First-principles data

| formula | space group | theory | remark | result |
|---|---|---|---|---|
| tetragonal TiGeAs | P4/nmm | rSCAN | - | volume of the unit cell (Z = 2) 99.41 Å³ |
| triclinic Cs$_2$CrP$_2$ | P$\bar{1}$ | HSE06+D3 | - | unit-cell volume 311.7 Å³; number of formula units Z 2 |
| ZrMoN2 | R-3m | DFT-PBE | - | unit cell volume (hexagonal axes, Z = 3) 133.2 Å³; volume per atom 11.10 Å³ |
| tetragonal Ta$_3$Mo$_5$ | P4/mmm | PET-OMAD-S (machine-learned potential) | - | unit-cell volume (8 atoms) 128.7 Å³ |
| tetragonal ScRhGa$_5$ | P4/mmm | DFT-PBEsol | - | unit cell volume 115.8 Å³; number of formula units Z 1 |
| Li2NbAsO6 | R3 | MACE-MPA-0 (machine-learned potential) | - | unit cell volume (hexagonal axes, 30 atoms) 325.4 Å³; volume per atom 10.85 Å³ |
| Ir2FeGa | P42/mmc | DFT-r2SCAN | - | unit cell volume (16 atoms) 218.1 Å³ |
| TiIr | P4/mmm | DFT-r2SCAN | - | conventional cell volume (2 atoms) 29.74 Å³ |
| hexagonal Sc$_5$Pb$_3$ | P6$_3$/mcm | DFT-r2SCAN | - | volume of the conventional unit cell 388.0 Å³; number of atoms in the cell 16 |
| orthorhombic Ag$_2$GeS$_2$Te | Cmc2$_1$ | DFT-PBEsol | - | cell volume 582.7 Å³; number of formula units Z 4; volume per atom 24.28 Å³ |
| AlInN2 | P-4m2 | vdW-DF-cx | - | unit cell volume 52.05 Å³; number of formula units Z 1 |
| triclinic CaZrPbO$_5$ | P$\bar{1}$ | PET-OMAD-S (machine-learned potential) | - | unit cell volume (Z = 2) 225.4 Å³; volume per atom 14.09 Å³ |
| orthorhombic Hf$_3$Cu$_4$Si$_4$ | Immm | DFT-r2SCAN | - | cell volume V 326.0 Å³; number of formula units Z 2 |
| tetragonal V$_2$Pt | I4/mmm | DFT-r2SCAN | - | unit cell volume 84.54 Å³; number of formula units Z 2; volume per atom 14.09 Å³ |
| rhombohedral TlYbS$_2$ | R$\bar{3}$m | DFT-r2SCAN | - | unit-cell volume (hexagonal axes, 12 atoms) 303.6 Å³ |
| monoclinic CdSbI | P2$_1$/m | r2SCAN+D3(BJ) | doubtful | unit cell volume (6 atoms) 231.6 Å³ |
| Cu2InAlSe2S2 | P1 | DFT-r2SCAN | - | volume of the unit cell (8 atoms) 170.6 Å³ |
| cubic RhPtNiGa | F$\bar{4}$3m | DFT (LDA) | - | unit cell volume 204.9 Å³; number of formula units Z 4 |
| tetragonal CaZnGeH | P4/nmm | DFT-PBEsol | - | unit cell volume 124.2 Å³; number of formula units Z 2; volume per atom 15.52 Å³ |
| GeSi7 | Pm | DFT-PBEsol | - | volume of the conventional unit cell (8 atoms) 162.5 Å³ |
| TiW3 | C2/m | DFT-r2SCAN | - | unit cell volume 254.7 Å³; number of formula units Z 4 |
| orthorhombic CdZr$_3$S | Cmcm | DFT-HSE06 | - | unit cell volume 416.8 Å³; number of atoms in the cell 20; volume per atom 20.84 Å³ |
| double perovskite Ba2MgWO6 | Fm-3m | DFT-r2SCAN | - | unit cell volume 534.0 Å³; number of formula units Z 4 |
| cubic SnGe | Fm$\bar{3}$m | PW91 | - | cell volume 196.1 Å³; number of atoms in the cell 8; volume per atom 24.51 Å³ |